Ba₂Zn₃Ga₂ (C2/m, no. 12) | r2SCAN | unscreened plasma frequency 2.95 eV | rms Fermi velocity ⟨v_F²⟩^(1/2) 3.70 ×10⁵ m/s | figure of merit ρ_0λ 24.2 ×10⁻¹⁶ Ω m² | minimum unscreened plasma frequency 1.51 eV | ħω_p (max) 4.32 eV | resistivity–mean free path product along the best axis 12.7 ×10⁻¹⁶ Ω m²
NdPdP (P6₃/mmc, no. 194) | r2SCAN | unscreened plasma frequency 2.73 eV | rms Fermi velocity ⟨v_F²⟩^(1/2) 4.48 ×10⁵ m/s | figure of merit ρ_0λ 34.5 ×10⁻¹⁶ Ω m² | minimum unscreened plasma frequency 1.47 eV | ħω_p (max) 3.18 eV | resistivity–mean free path product along the best axis 26.9 ×10⁻¹⁶ Ω m²
SrLaSn₆ (R3̄m, no. 166) | r2SCAN | unscreened plasma frequency 4.34 eV | rms Fermi velocity ⟨v_F²⟩^(1/2) 6.25 ×10⁵ m/s | figure of merit ρ_0λ 18.1 ×10⁻¹⁶ Ω m² | minimum unscreened plasma frequency 3.58 eV | ħω_p (max) 5.56 eV | resistivity–mean free path product along the best axis 12.5 ×10⁻¹⁶ Ω m²
ordered Ba₀.₂₅Ca₀.₇₅Au (P4/mmm, no. 123) | r2SCAN | unscreened plasma frequency 4.97 eV | rms Fermi velocity ⟨v_F²⟩^(1/2) 6.19 ×10⁵ m/s | figure of merit ρ_0λ 13.0 ×10⁻¹⁶ Ω m² | minimum unscreened plasma frequency 4.88 eV | ħω_p (max) 5.02 eV | resistivity–mean free path product along the best axis 12.8 ×10⁻¹⁶ Ω m²
Sr₃AgZn₃ (C2/m, no. 12) | r2SCAN | unscreened plasma frequency 3.05 eV | rms Fermi velocity ⟨v_F²⟩^(1/2) 3.67 ×10⁵ m/s | figure of merit ρ_0λ 22.0 ×10⁻¹⁶ Ω m² | minimum unscreened plasma frequency 2.02 eV | ħω_p (max) 3.73 eV | resistivity–mean free path product along the best axis 15.3 ×10⁻¹⁶ Ω m²
TaNb₂V (P4/mmm, no. 123) | r2SCAN | unscreened plasma frequency 5.17 eV | rms Fermi velocity ⟨v_F²⟩^(1/2) 3.61 ×10⁵ m/s | figure of merit ρ_0λ 7.50 ×10⁻¹⁶ Ω m² | minimum unscreened plasma frequency 4.35 eV | ħω_p (max) 5.53 eV | resistivity–mean free path product along the best axis 6.42 ×10⁻¹⁶ Ω m²
Ca₂Ni₄ZnSb₃ (P4̄m2, no. 115) | r2SCAN | unscreened plasma frequency 4.06 eV | rms Fermi velocity ⟨v_F²⟩^(1/2) 4.77 ×10⁵ m/s | figure of merit ρ_0λ 14.9 ×10⁻¹⁶ Ω m² | minimum unscreened plasma frequency 3.26 eV | ħω_p (max) 4.41 eV | resistivity–mean free path product along the best axis 12.6 ×10⁻¹⁶ Ω m²
Sc₅RhPt₂ (Pbam, no. 55) | r2SCAN | unscreened plasma frequency 2.34 eV | rms Fermi velocity ⟨v_F²⟩^(1/2) 2.41 ×10⁵ m/s | figure of merit ρ_0λ 23.8 ×10⁻¹⁶ Ω m² | minimum unscreened plasma frequency 2.04 eV | ħω_p (max) 2.68 eV | resistivity–mean free path product along the best axis 20.4 ×10⁻¹⁶ Ω m²
La₄ON₃ (Cmmm, no. 65) | r2SCAN | unscreened plasma frequency 3.90 eV | rms Fermi velocity ⟨v_F²⟩^(1/2) 7.20 ×10⁵ m/s | figure of merit ρ_0λ 23.4 ×10⁻¹⁶ Ω m² | minimum unscreened plasma frequency 3.85 eV | ħω_p (max) 3.93 eV | resistivity–mean free path product along the best axis 22.8 ×10⁻¹⁶ Ω m²
AuZn₁₅ (P6̄m2, no. 187) | r2SCAN | unscreened plasma frequency 6.90 eV | rms Fermi velocity ⟨v_F²⟩^(1/2) 11.9 ×10⁵ m/s | figure of merit ρ_0λ 13.1 ×10⁻¹⁶ Ω m² | minimum unscreened plasma frequency 6.56 eV | ħω_p (max) 7.53 eV | resistivity–mean free path product along the best axis 11.1 ×10⁻¹⁶ Ω m²
La12Co6Ag (Im-3) | r2SCAN | unscreened plasma frequency 1.95 eV | rms Fermi velocity ⟨v_F²⟩^(1/2) 2.10 ×10⁵ m/s | figure of merit ρ_0λ 30.3 ×10⁻¹⁶ Ω m² | transport spin polarization 2 %
HfIr3Al2 (P4/mmm) | r2SCAN | unscreened plasma frequency 5.76 eV | rms Fermi velocity ⟨v_F²⟩^(1/2) 9.19 ×10⁵ m/s | figure of merit ρ_0λ 14.3 ×10⁻¹⁶ Ω m² | minimum unscreened plasma frequency 5.58 eV | ħω_p (max) 6.10 eV | resistivity–mean free path product along the best axis 13.8 ×10⁻¹⁶ Ω m²
WAs₂ (C2/m, no. 12) | r2SCAN | unscreened plasma frequency 3.08 eV | rms Fermi velocity ⟨v_F²⟩^(1/2) 4.28 ×10⁵ m/s | figure of merit ρ_0λ 23.7 ×10⁻¹⁶ Ω m² | minimum unscreened plasma frequency 2.21 eV | ħω_p (max) 4.12 eV | resistivity–mean free path product along the best axis 14.7 ×10⁻¹⁶ Ω m²
HfVNi₂Cu₂Al₂ (P4̄m2, no. 115) | r2SCAN | unscreened plasma frequency 2.78 eV | rms Fermi velocity ⟨v_F²⟩^(1/2) 3.71 ×10⁵ m/s | figure of merit ρ_0λ 24.7 ×10⁻¹⁶ Ω m² | minimum unscreened plasma frequency 2.54 eV | ħω_p (max) 2.90 eV | resistivity–mean free path product along the best axis 23.1 ×10⁻¹⁶ Ω m²
Ca₃Ni₇Al₂ (R3̄m, no. 166) | r2SCAN | unscreened plasma frequency 2.96 eV | rms Fermi velocity ⟨v_F²⟩^(1/2) 2.71 ×10⁵ m/s | figure of merit ρ_0λ 16.4 ×10⁻¹⁶ Ω m² | minimum unscreened plasma frequency 2.48 eV | ħω_p (max) 3.73 eV | resistivity–mean free path product along the best axis 11.6 ×10⁻¹⁶ Ω m²
Mg₂Pt₃Ge₂ (R3m, no. 160) | r2SCAN | unscreened plasma frequency 4.22 eV | rms Fermi velocity ⟨v_F²⟩^(1/2) 4.14 ×10⁵ m/s | figure of merit ρ_0λ 13.9 ×10⁻¹⁶ Ω m² | minimum unscreened plasma frequency 3.90 eV | ħω_p (max) 4.37 eV | resistivity–mean free path product along the best axis 13.7 ×10⁻¹⁶ Ω m²
Ti₄Au₂Zn₅ (P2/m, no. 10) | r2SCAN | unscreened plasma frequency 3.10 eV | rms Fermi velocity ⟨v_F²⟩^(1/2) 3.18 ×10⁵ m/s | figure of merit ρ_0λ 17.7 ×10⁻¹⁶ Ω m² | minimum unscreened plasma frequency 1.97 eV | ħω_p (max) 4.19 eV | resistivity–mean free path product along the best axis 10.6 ×10⁻¹⁶ Ω m²
Pd₃Ga (Cmcm, no. 63) | r2SCAN | unscreened plasma frequency 5.62 eV | rms Fermi velocity ⟨v_F²⟩^(1/2) 6.59 ×10⁵ m/s | figure of merit ρ_0λ 10.9 ×10⁻¹⁶ Ω m² | minimum unscreened plasma frequency 4.95 eV | ħω_p (max) 6.28 eV | resistivity–mean free path product along the best axis 7.91 ×10⁻¹⁶ Ω m²
MgAu₃Ge (P1̄, no. 2) | r2SCAN | unscreened plasma frequency 5.54 eV | rms Fermi velocity ⟨v_F²⟩^(1/2) 9.77 ×10⁵ m/s | figure of merit ρ_0λ 16.8 ×10⁻¹⁶ Ω m² | minimum unscreened plasma frequency 4.00 eV | ħω_p (max) 7.16 eV | resistivity–mean free path product along the best axis 10.9 ×10⁻¹⁶ Ω m²
Cu₃MgTe₄ (P4̄3m, no. 215) | r2SCAN | unscreened plasma frequency 4.03 eV | rms Fermi velocity ⟨v_F²⟩^(1/2) 4.97 ×10⁵ m/s | figure of merit ρ_0λ 17.8 ×10⁻¹⁶ Ω m²
Sr₂Ca₄As₃F₂ (I4/mmm, no. 139) | r2SCAN | unscreened plasma frequency 1.91 eV | rms Fermi velocity ⟨v_F²⟩^(1/2) 3.40 ×10⁵ m/s | figure of merit ρ_0λ 49.1 ×10⁻¹⁶ Ω m² | minimum unscreened plasma frequency 0.36 eV | ħω_p (max) 2.32 eV | resistivity–mean free path product along the best axis 33.3 ×10⁻¹⁶ Ω m²
AgMg₃S₄ (Pm3̄m, no. 221) | r2SCAN | unscreened plasma frequency 3.50 eV | rms Fermi velocity ⟨v_F²⟩^(1/2) 7.66 ×10⁵ m/s | figure of merit ρ_0λ 31.1 ×10⁻¹⁶ Ω m²
LaRuSbO (P4/nmm) | r2SCAN | unscreened plasma frequency 2.40 eV | rms Fermi velocity ⟨v_F²⟩^(1/2) 3.94 ×10⁵ m/s | figure of merit ρ_0λ 34.8 ×10⁻¹⁶ Ω m² | minimum unscreened plasma frequency 0.29 eV | ħω_p (max) 2.93 eV | resistivity–mean free path product along the best axis 23.3 ×10⁻¹⁶ Ω m²
Sc2PdGa2 (C2/m) | r2SCAN | unscreened plasma frequency 3.05 eV | rms Fermi velocity ⟨v_F²⟩^(1/2) 3.57 ×10⁵ m/s | figure of merit ρ_0λ 20.8 ×10⁻¹⁶ Ω m² | minimum unscreened plasma frequency 1.95 eV | ħω_p (max) 3.93 eV | resistivity–mean free path product along the best axis 13.1 ×10⁻¹⁶ Ω m²